{"compound": "La4Mg3Ga", "space_group": "P4/mmm", "method": "r2SCAN", "volume [Å³ per atom]": 30}
{"compound": "KFePaO5", "space_group": "C2/c", "method": "r2SCAN+U", "sizes of spin moments (with spin-orbit coupling, Fe) [μB]": 3.19}
{"compound": "Gd on SiGe(001)", "method": "r2SCAN with HSE06 band edges", "remark": "4f levels left out", "electron barrier [eV]": 0.15, "hole barrier [eV]": 0.89}
{"compound": "PdTeI2", "space_group": "P-1", "method": "HSE06+SOC", "undoped conductivity over relaxation time (best conducting, 300 K) [×10¹⁸ per Ω m s]": 0.00027, "undoped conductivity over relaxation time (best conducting, 600 K) [×10¹⁸ per Ω m s]": 0.088, "undoped conductivity over relaxation time (best conducting, 900 K) [×10¹⁸ per Ω m s]": 0.83, "undoped conductivity over relaxation time (second, 300 K) [×10¹⁸ per Ω m s]": 0.00012, "undoped conductivity over relaxation time (second, 600 K) [×10¹⁸ per Ω m s]": 0.033, "undoped conductivity over relaxation time (second, 900 K) [×10¹⁸ per Ω m s]": 0.30}
{"compound": "Ru2GeP", "space_group": "P21/c", "method": "r2SCAN", "elastic constant (C46) [GPa]": -0.2}
{"compound": "Ca2MoO5", "space_group": "C2", "method": "r2SCAN", "remark": "without LO-TO splitting", "top optical phonon [cm⁻¹]": 818}
{"compound": "MgCrRh4Ga2", "space_group": "P4/mmm", "method": "r2SCAN", "bulk modulus [GPa]": 190}
{"compound": "ScGaS3", "space_group": "Pnma", "method": "r2SCAN", "rms displacement along one axis at 298 K (Sc) [Å]": 0.104, "rms displacement along one axis at 298 K (Ga) [Å]": 0.108, "rms displacement along one axis at 298 K (S) [Å]": 0.104}
{"compound": "Y2WO6", "space_group": "P42/mnm", "method": "r2SCAN", "rms displacement at 298 K (Y, c) [Å]": 0.061, "rms displacement at 298 K (Y, perpendicular to c) [Å]": 0.089, "rms displacement at 298 K (W, c) [Å]": 0.054, "rms displacement at 298 K (W, perpendicular to c) [Å]": 0.062, "rms displacement at 298 K (O, c) [Å]": 0.082, "rms displacement at 298 K (O, perpendicular to c) [Å]": 0.092}
{"compound": "ordered La3GeTe1.5S0.5", "space_group": "C2/m", "method": "r2SCAN+rVV10", "nearest neighbours (La–Ge) [Å]": 2.99, "nearest neighbours (La–S) [Å]": 3.04, "nearest neighbours (La–Te) [Å]": 3.27}
{"compound": "MnInSn2S5", "space_group": "P21", "method": "r2SCAN+rVV10 shifted to the HSE06 gap", "calculated onset above band gap [eV]": 0.26, "onset of direct absorption at 10 per μm [eV]": 1.36, "direct absorption at 589 nm [per μm]": 7.6, "efficiency of an ideal solar cell 0.5 μm thick by direct absorption [%]": 15.4}
{"compound": "Ba2RuCoO6", "space_group": "Fm-3m", "method": "WC", "remark": "doubtful: it includes the strain energy of another functional's geometry", "energy of formation [eV per atom]": -1.8}
{"compound": "YPd2In", "space_group": "P63/mmc", "method": "r2SCAN", "remark": "metallic, and in good metals electrons carry most of the heat", "bulk over shear modulus": 3.17, "longitudinal sound speed [km/s]": 4.26, "transverse sound speed [km/s]": 2.01, "mean sound speed [km/s]": 2.26, "Debye temperature [K]": 247, "minimum lattice thermal conductivity [W/(m K)]": 0.62}
{"compound": "Zn2TiO4", "space_group": "Fd-3m", "system": "at a temperature of 300 K", "method": "r2SCAN", "median free path (heat carriers) [nm]": 72, "median speed (heat carriers) [km/s]": 3.7, "median lifetime (heat carriers) [ps]": 15}
{"compound": "Y4BiTe2Se", "space_group": "P2/m", "method": "r2SCAN+rVV10", "nearest neighbours (Y–Se) [Å]": 2.89, "nearest neighbours (Y–Bi) [Å]": 3.05, "nearest neighbours (Y–Te) [Å]": 3.05}
{"compound": "SrYMgIn", "space_group": "P4mm", "method": "r2SCAN", "volume [Å³ per atom]": 31}
{"compound": "AgZrTeO6", "space_group": "C2/c", "method": "r2SCAN", "bulk modulus [GPa]": 77}
{"compound": "ZrSeHI", "system": "two-dimensional (2D) nanosheet, bilayer, one layer rotated by 180°, Se directly above I", "method": "vdW-DF-cx", "binding energy of the two layers [J/m²]": 0.224}
{"compound": "Hf4GeC2", "space_group": "Cmcm", "method": "r2SCAN", "absorption of a small sphere in water (400 to 700 nm) [μm²/μm³]": 13, "absorption of a small sphere in water (700 to 1350 nm) [μm²/μm³]": 6.7}
{"compound": "EuSi2(001) slab", "space_group": "I41/amd", "system": "terminated by half a plane of Eu over Si", "method": "r2SCAN", "outer atoms move out from slab middle (Eu) [Å]": -0.06}
{"compound": "Y0.892Sc0.108N", "space_group": "Fm-3m", "system": "randomly substituted solid solution", "method": "HSE06", "calculated band gap [eV]": 1.1}
{"compound": "Ba4Bi2O9", "space_group": "P-1", "method": "r2SCAN", "nearest neighbours (Bi–O) [Å]": 2.02, "nearest neighbours (Ba–O) [Å]": 2.52}
{"compound": "Sc8C3NS3", "space_group": "R-3m", "system": "C(S)[0] center, relative to the pure elements, supercell of 30 atoms", "method": "LDA", "remark": "doubtful: it includes the strain energy of another functional's geometry", "defect formation energy [eV]": 4.9}
{"compound": "La8Cu7O19", "space_group": "C2/c", "method": "r2SCAN", "electron mass (along a) [m_e]": 2.7, "electron mass (along b) [m_e]": 8.1}
{"compound": "HgAs2", "space_group": "C2/m", "system": "(10-1) surface, ending in half a plane of Hg over As", "method": "r2SCAN+rVV10", "outer atoms move out from slab middle (Hg) [Å]": -0.07}
{"compound": "ordered Cd0.125Zn0.875S0.75Se0.25", "space_group": "P1", "system": "Va(S)[0] center (site 1 of 6), relative to the pure elements, supercell of 32 atoms", "method": "r2SCAN+D3(BJ)-ATM", "remark": "doubtful: it includes the strain energy of another functional's geometry", "defect formation energy [eV]": 3.6}
{"compound": "Pb2MnPuO6", "space_group": "C2/m", "method": "r2SCAN+U", "hole mass (normal to the ab plane) [m_e]": 8.5, "hole mass (along b) [m_e]": 11, "hole mass (along a) [m_e]": 20}
{"compound": "Hf2ZrN2", "space_group": "R-3m", "method": "r2SCAN", "energy of formation [eV per atom]": -1.6}
{"compound": "YMgAgAu", "space_group": "F-43m", "method": "r2SCAN", "wavelength (dip in reflectance) [nm]": 480, "reflectance (dip in reflectance) [%]": 29}
{"compound": "Li2PdBr5", "space_group": "Cmcm", "method": "r2SCAN+rVV10", "permittivity at 633 nm (ε1)": 2.0, "permittivity at 633 nm (ε2)": 7.2}
{"compound": "La3Y5S8", "space_group": "R-3m", "system": "Va(S)[0] center (next to 2 La and 4 Y), 32-atom supercell", "method": "r2SCAN", "density of states within about 0.4 eV of the Fermi level [states/eV per atom]": 0.475}
{"compound": "Mg3V2O8", "space_group": "R-3m", "method": "AM05", "volume [Å³ per atom]": 11}